IrCoV (space group P6_3/mmc) by r2SCAN meta-GGA → density of states at the Fermi energy including spin-orbit interaction 0.39 per eV per atom, cohesive energy Ec including the spin-orbit interaction 5.58 eV atom⁻¹
Cu3Tl2Br8 (space group C2/m) by r2SCAN+U+rVV10 → density of states at the Fermi energy including spin-orbit interaction 0.34 per eV per atom
Sc3Te2S2 (space group C2/m) by r2SCAN meta-GGA → density of states at the Fermi energy including spin-orbit interaction 0.30 per eV per atom
Tl10ZnK8 (space group P4/nnc) by r2SCAN meta-GGA → density of states at the Fermi energy including spin-orbit interaction 0.21 per eV per atom
ZrHf2MgN (space group P4/mmm) by r2SCAN meta-GGA → density of states at the Fermi energy including spin-orbit interaction 0.60 per eV per atom, cohesive energy Ec including the spin-orbit interaction 5.57 eV atom⁻¹
Ga2ZnPtLa (space group Imm2) by r2SCAN meta-GGA → density of states at the Fermi energy including spin-orbit interaction 0.44 per eV per atom
ScMgAu2Zn2 (space group P-3m1) by r2SCAN meta-GGA → density of states at the Fermi energy including spin-orbit interaction 0.45 per eV per atom
PtTi3N (space group Cmcm) by r2SCAN meta-GGA → density of states at the Fermi energy including spin-orbit interaction 0.65 per eV per atom, cohesive energy Ec including the spin-orbit interaction 6.10 eV atom⁻¹
SnRhSc (space group P6_3/mmc) by r2SCAN meta-GGA → density of states at the Fermi energy including spin-orbit interaction 0.42 per eV per atom
Au4SrGe2 (space group C2/m) by r2SCAN meta-GGA → density of states at the Fermi energy including spin-orbit interaction 0.20 per eV per atom
Ir3MgB4 (space group Cmcm) by r2SCAN meta-GGA → density of states at the Fermi energy including spin-orbit interaction 0.17 per eV per atom, cohesive energy Ec including the spin-orbit interaction 6.02 eV atom⁻¹
ZrNiPtZn (space group F-43m) by r2SCAN meta-GGA → density of states at the Fermi energy including spin-orbit interaction 0.37 per eV per atom, cohesive energy Ec including the spin-orbit interaction 4.84 eV atom⁻¹
Ir3Sc4 (space group R-3m) by r2SCAN meta-GGA → density of states at the Fermi energy including spin-orbit interaction 0.54 per eV per atom, cohesive energy Ec including the spin-orbit interaction 6.01 eV atom⁻¹
Sn3Pd (space group Cmce) by r2SCAN meta-GGA → density of states at the Fermi energy including spin-orbit interaction 0.38 per eV per atom
Au3Rb8O2 (space group P-1) by r2SCAN meta-GGA → density of states at the Fermi energy including spin-orbit interaction 0.22 per eV per atom
Cu2IrZr3 (space group Cmmm) by r2SCAN meta-GGA → density of states at the Fermi energy including spin-orbit interaction 0.83 per eV per atom, cohesive energy Ec including the spin-orbit interaction 5.57 eV atom⁻¹
Y5BiSb4 (space group R-3m) by r2SCAN+rVV10 → density of states at the Fermi energy including spin-orbit interaction 0.14 per eV per atom
YAu6In (space group Pmm2) by r2SCAN meta-GGA → density of states at the Fermi energy including spin-orbit interaction 0.33 per eV per atom
Pt2Rh8Mn (space group C2/m) by r2SCAN meta-GGA → density of states at the Fermi energy including spin-orbit interaction 1.26 per eV per atom, cohesive energy Ec including the spin-orbit interaction 5.15 eV atom⁻¹
In4Au3PtBa2 (space group P-4m2) by r2SCAN meta-GGA → density of states at the Fermi energy including spin-orbit interaction 0.51 per eV per atom
Zn3AuSc2 (space group Fmmm) by r2SCAN meta-GGA → density of states at the Fermi energy including spin-orbit interaction 0.46 per eV per atom
Hf2CuN (space group Cmcm) by r2SCAN meta-GGA → density of states at the Fermi energy including spin-orbit interaction 0.35 per eV per atom, cohesive energy Ec including the spin-orbit interaction 6.23 eV atom⁻¹
Mn3W2Si (space group P6_3/mmc) by r2SCAN meta-GGA → density of states at the Fermi energy including spin-orbit interaction 0.44 per eV per atom, cohesive energy Ec including the spin-orbit interaction 5.06 eV atom⁻¹
Sn2Co6B (space group Fm-3m) by r2SCAN meta-GGA → density of states at the Fermi energy including spin-orbit interaction 0.62 per eV per atom